With r2SCAN+U, we obtain for Mg<sub>6</sub>VO<sub>8</sub> (space group Fm-3m) an other spins edge below the valence band top of 1.80 eV and an other spins edge above the conduction band bottom of 0.70 eV.
With HSE06 hybrid DFT, we obtain for Cs<sub>2</sub>Rb<sub>3</sub>ReO<sub>6</sub> (space group C2/m) a calculated band gap of 3.55 eV.
With r2SCAN meta-GGA, we obtain for MgIrNbO6 (space group P42nm) an energy above hull of 86 meV/atom, a cohesive energy of 5.68 eV/atom, a density of 6.74 g/cm³, a formation energy with spin-orbit coupling of -2.102 eV/atom and a cohesive energy with spin-orbit coupling of 5.60 eV/atom.
With r2SCAN+rVV10, we obtain for CrSbS4 (space group C2/m) a mean Bader basin volume (Cr) of 9.6 Å³, a mean Bader basin volume (Sb) of 14.8 Å³ and a mean Bader basin volume (S) of 25.4 Å³.
With GGA-PBEsol, we obtain for V<sub>6</sub>FeIr (space group Pm-3) a density of states within about 0.4 eV of the Fermi level of 0.794 states/eV per atom, a shear modulus (Hill average) of 122.1 GPa, a Young's modulus (Hill average) of 314.5 GPa, an elastic constant C11 of 466.7 GPa, an elastic constant C12 of 136.9 GPa and an elastic constant C44 of 99.75 GPa.
With r2SCAN+rVV10, we obtain for Ba<sub>3</sub>Au<sub>4</sub>Bi<sub>4</sub> (space group Immm) a unscreened plasma energy of free electrons of 2.17 eV, a least unscreened plasma energy over polarisations of 1.28 eV, a lowest plasmon of 10.62 eV, a sunlight absorbed by an opaque piece of 51 %, a daylight through a 10 nm film of 28 % and a width of hyperbolic range of 0.17 eV.
With r2SCAN meta-GGA, we obtain for Mo<sub>2</sub>CrB<sub>2</sub> (space group P4/mbm) a shear modulus of 200 GPa, a Young's modulus of 488 GPa, a Poisson ratio of 0.22, a density of 8.35 g/cm³, a hydrostatic bulk modulus of 291 GPa and a universal anisotropy index of 0.07.
With r2SCAN+rVV10 shifted to the HSE06 gap, we obtain for CsCeSiS<sub>4</sub> (space group Pnma) a refractive index at long wavelengths of 1.99, an electronic permittivity of 3.97, a refractive index at 589 nm of 2.03, a birefringence at long wavelengths of 0.047, a birefringence at 589 nm of 0.055 and a Abbe number of 33.
Calculations on CsAgHfBr<sub>6</sub> (space group P-31c) with r2SCAN+rVV10 yield an electrons per atom (filled shells, Cs 5p) of 6.0, a band centre from the valence band top (filled shells, Cs 5p) of -7.42 eV, an electrons per atom (filled shells, Ag 4d) of 9.9, a band centre from the valence band top (filled shells, Ag 4d) of -1.79 eV, an electrons per atom (filled shells, Hf 5d) of 2.5 and an electrons per atom (filled shells, Br 4p) of 5.4.
With r2SCAN meta-GGA, we obtain for LiCaAl<sub>3</sub>N<sub>4</sub> (space group I4<sub>1</sub>/a) an elastic constant (C11) of 229 GPa, an elastic constant (C12) of 115 GPa, an elastic constant (C13) of 56.9 GPa, an elastic constant (C33) of 277 GPa, an elastic constant (C44) of 79.3 GPa and an elastic constant (C66) of 117 GPa.
Calculations on Rb<sub>3</sub>U<sub>2</sub>ZrSe<sub>6</sub> (space group C2/m) with r2SCAN+rVV10 yield an energy above hull of 25 meV/atom, a cohesive energy of 4.64 eV/atom, a density of 5.99 g/cm³ and a formation energy with spin-orbit coupling of -1.564 eV/atom.
With r2SCAN meta-GGA, we obtain for BaSmPt4 (space group F-43m) a density of 14.72 g/cm³, an energy above competing phases of 89 meV/atom and a states at Fermi level of 0.73 per eV per atom.